DFT results

AgSeO3 (space group C2/m); r2SCAN+rVV10 and HSE06; electronic permittivity 5.08; ionic permittivity 2.73; refractive index 2.25; birefringence 0.475; reflectance below the gap 0.149; electronic polarisability 10.7 Å³ per formula unit
CsNaS (space group P4/nmm); r2SCAN and r2SCAN+rVV10; electronic permittivity 3.60; ionic permittivity 4.52; refractive index 1.90; birefringence 0.005; reflectance below the gap 0.096; electronic polarisability 9.81 Å³ per formula unit
ErNaO2 (space group R-3m); r2SCAN; electronic permittivity 3.34; ionic permittivity 9.89; refractive index 1.83; birefringence 0.191; reflectance below the gap 0.086; electronic polarisability 5.59 Å³ per formula unit
Be4Na10Si4O17 (space group P-43m); r2SCAN; electronic permittivity 2.45; ionic permittivity 5.18; refractive index 1.56; birefringence 0.000; reflectance below the gap 0.049; electronic polarisability 29.7 Å³ per formula unit
WGaSrO5 (space group C2/c); HSE06; electronic permittivity 4.88; refractive index 2.21; birefringence 0.634; reflectance below the gap 0.142; electronic polarisability 14.7 Å³ per formula unit
SnNiO3 (space group R3c); r2SCAN+U and HSE06; electronic permittivity 4.28; ionic permittivity 6.15; refractive index 2.07; birefringence 0.022; reflectance below the gap 0.121; electronic polarisability 6.88 Å³ per formula unit
NaAg(NO2)2 (space group Fdd2); HSE06; electronic permittivity 2.58; refractive index 1.60; birefringence 0.289; reflectance below the gap 0.054; electronic polarisability 9.02 Å³ per formula unit
Sr3Fe2O4Cl2 (space group I4/mmm); r2SCAN+U and HSE06; electronic permittivity 3.93; ionic permittivity 8.55; refractive index 1.98; birefringence 0.054; reflectance below the gap 0.109; electronic polarisability 21.6 Å³ per formula unit
AlAuSe2 (space group Ibam); r2SCAN and r2SCAN+rVV10; electronic permittivity 6.78; ionic permittivity 1.40; refractive index 2.60; birefringence 0.357; reflectance below the gap 0.198; electronic polarisability 15.1 Å³ per formula unit